Calculated properties

According to GGA-PBEsol, cubic NbMo (Pm-3m, cubic) has a volume of the unit cell (Z = 1) of 32.58 Å³.
According to r²SCAN, LaCuGa2 (Cmmm) has a conventional cell volume (Z = 4) of 326.1 Å³.
According to r2SCAN+rVV10, trigonal FeNiSb2 (P-3m1, trigonal) has a unit cell volume of 71.44 Å³, a number of formula units Z of 1 and a volume per atom of 17.86 Å³.
According to TM, HgGa2Se4 (P-42m) has a unit-cell volume (7 atoms) of 178.5 Å³.
At the PET-MAD-S 1.6 (machine-learned potential) level, tetragonal CsTi2CP (P4mm, tetragonal) shows a volume of the unit cell of 122.0 Å³ and a number of atoms in the cell of 5.
At the GGA-PBEsol level, orthorhombic Ta2MoAs6 (C222, orthorhombic) shows a unit cell volume of 298.6 Å³ and a number of formula units Z of 2.
At the GGA-PBEsol level, cubic Co5Al3 (Im-3m, cubic) shows a unit cell volume of 177.5 Å³ and a number of atoms in the cell of 16.
At the r2SCAN+U level, columbite-type ZnV2O6 shows a volume of the conventional unit cell of 361.1 Å³, a number of formula units Z of 4 and a volume per atom of 10.03 Å³.
According to r²SCAN, Zr3P (P42/n) has a unit-cell volume of 631.4 Å³ and a number of formula units Z of 8.
At the r²SCAN level, CaPuO2I (P21/m) shows a conventional cell volume (10 atoms) of 231.0 Å³ and a volume per atom of 23.10 Å³.
At the r2SCAN+rVV10 level, orthorhombic CaTbAlTe4 (Pnma, orthorhombic) shows a volume of the unit cell (Z = 4) of 978.9 Å³.
According to GGA-PBE, Zn6SeSTe4 (C222) has a unit cell volume of 643.5 Å³ and a number of formula units Z of 2.
At the GGA-PBE level, tetragonal TaAl (P4/mmm, tetragonal) shows a unit-cell volume of 33.64 Å³ and a number of formula units Z of 1.
At the PET-OMAD-S (machine-learned potential) level, orthorhombic SeO2 (Fdd2, orthorhombic) shows a cell volume V of 333.5 Å³, a number of formula units Z of 8 and a volume per atom of 13.89 Å³.
At the r2SCANh level, rhombohedral LaBN2 (R-3c, rhombohedral) shows a unit cell volume (hexagonal axes) of 934.6 Å³, a number of atoms in the cell of 72 and a volume per atom of 12.98 Å³.
At the PET-OMAD-S (machine-learned potential) level, TiO2(B) (C2/m, monoclinic) shows a unit cell volume (Z = 8) of 283.1 Å³.
At the r²SCAN level, Mg4Mn3CdS4Te4 (Cm) shows a unit-cell volume (32 atoms) of 880.3 Å³.
According to r²SCAN, tetragonal Ta2WCu (P4/nmm, tetragonal) has a cell volume V of 127.2 Å³ and a number of atoms in the cell of 8.
At the r2SCAN+rVV10 level, CsKPtH2 (R3m) shows a volume of the unit cell (hexagonal axes, Z = 3) of 419.4 Å³.
According to GGA-PBEsol, orthorhombic Ba2HfSTe2Se (Immm, orthorhombic) has a volume of the unit cell (Z = 2) of 440.5 Å³.
At the r²SCAN level, tetragonal Mg2Zn2In (P4/mbm, tetragonal) shows a unit cell volume (Z = 2) of 195.1 Å³.
According to r²SCAN, trigonal SnSi23 (P3m1, trigonal) has a conventional cell volume of 496.3 Å³, a number of formula units Z of 1 and a volume per atom of 20.68 Å³.
According to r²SCAN, cubic Ba3PbO5 (P-43m, cubic) has a unit cell volume of 192.1 Å³ and a number of formula units Z of 1.
At the HSE level, Gd2UO6 (P-3m1) shows a volume of the conventional unit cell (Z = 1) of 117.6 Å³.
According to optB88-vdW, rhombohedral TiPd (R-3m, rhombohedral) has a unit-cell volume (hexagonal axes) of 95.08 Å³ and a number of formula units Z of 3.
At the vdW-DF-cx level, orthorhombic InSn2 (Fmmm, orthorhombic) shows a unit cell volume of 316.8 Å³ and a number of formula units Z of 4.
At the SevenNet-0 (machine-learned potential) level, Co2NiAl (I4/mmm) shows a unit cell volume (Z = 2) of 90.87 Å³.
According to r²SCAN, Sr7Zr(BO3)6 (R-3) has a volume of the conventional unit cell (hexagonal axes) of 1281 Å³, a number of atoms in the cell of 96 and a volume per atom of 13.34 Å³.
At the r²SCAN level, monoclinic KBaBO3 (C2/m, monoclinic) shows a unit-cell volume of 370.3 Å³ and a number of formula units Z of 4.
At the r²SCAN level, monoclinic LuZrF7 (P2_1, monoclinic) shows a unit-cell volume of 269.8 Å³ and a number of atoms in the cell of 18.
At the rev-vdW-DF2 level, tetragonal ordered Sn0.5Ge0.5O (P4/nmm, tetragonal) shows a cell volume of 128.3 Å³ and a number of atoms in the cell of 8.
According to r2SCAN+U, tetragonal spinel CuCr2O4 has a unit cell volume of 285.3 Å³, a number of formula units Z of 4 and a volume per atom of 10.19 Å³.